DFT results

Sc5TiN6 [C2/m] | r²SCAN | cell volume (Z = 2): 263.0 Å³
CHfN3Nb3 [Amm2, no. 38] | GGA-PBEsol | volume of the unit cell: 174.0 Å³ | number of formula units Z: 2
IrV2O7 [Pnna] | r²SCAN+rVV10 | unit-cell volume (Z = 4): 408.8 Å³ | volume per atom: 10.22 Å³
RbCmTe4 [P4/nbm, no. 125] | r²SCAN+rVV10 | volume of the conventional unit cell: 428.2 Å³ | number of atoms in the cell: 12 | volume per atom: 35.68 Å³
Bi5HfLa3 [P6_3/mcm, no. 193] | r²SCAN+rVV10 | unit cell volume (Z = 2): 542.5 Å³
γ-CuI [F-43m, no. 216] | r²SCAN | volume of the conventional unit cell: 218.6 Å³ | number of atoms in the cell: 8
Cl3ScY [C2/m, no. 12] | r²SCAN+rVV10 | unit cell volume (20 atoms): 470.6 Å³ | volume per atom: 23.53 Å³
antiferrodistortive O3SrTi | HSE06 | unit-cell volume: 236.8 Å³ | number of formula units Z: 4
CrF2 [Immm, no. 71] | r²SCAN+U | unit-cell volume: 76.14 Å³ | number of atoms in the cell: 6
CdI6Sr2 [P-31m, no. 162] | MACE-MPA-0+D3(BJ) (machine-learned potential) | unit cell volume: 376.5 Å³ | number of formula units Z: 1
As3In6P2Sb [P-4m2, no. 115] | HSE06 | cell volume V (12 atoms): 342.4 Å³
Ge2As2Se5 [P-3m1] | r²SCAN+rVV10 | volume of the conventional unit cell: 203.0 Å³ | number of atoms in the cell: 9
Al10NbNi2TaTi2 [I4/mmm, no. 139] | GGA-PBEsol | unit cell volume: 480.3 Å³ | number of formula units Z: 2
F3Gd [P6_3/m, no. 176] | PET-OMat-S+D3(BJ) (machine-learned potential) | cell volume V: 114.0 Å³ | number of formula units Z: 2
Cu2In2S6Si [Cc, no. 9] | r²SCANh | unit cell volume (Z = 4): 914.3 Å³
Al2Ir3Rh3 [Pmmm, no. 47] | HSE06 | volume of the conventional unit cell: 109.6 Å³ | number of formula units Z: 1
BrI2Na3 [P-6m2, no. 187] | GGA-PBEsol | unit-cell volume (Z = 1): 185.4 Å³
BeNi2Si [Pmn2_1, no. 31] | r²SCAN | conventional cell volume (Z = 2): 79.20 Å³
D022 Ni3V [I4/mmm, no. 139] | GGA-PBEsol (remark: doubtful: it relaxed to a cell whose proportions differ from the given one's by over 8%) | unit-cell volume: 86.09 Å³ | number of formula units Z: 2
Br6KRb2U [C2/m, no. 12] | r²SCAN+U | volume of the unit cell (20 atoms): 817.4 Å³
L12 Fe3Pt | MS-B86bl | unit cell volume (4 atoms): 51.54 Å³
chalcopyrite GeSb2Zn | r²SCAN+rVV10 | conventional cell volume (16 atoms): 449.6 Å³
Al2CO [R-3m] | r²SCAN | cell volume V (hexagonal axes, Z = 6): 237.6 Å³
Ge2Si2WZr [P4mm, no. 99] | MS-PBEl | unit cell volume: 93.72 Å³ | number of atoms in the cell: 6 | volume per atom: 15.62 Å³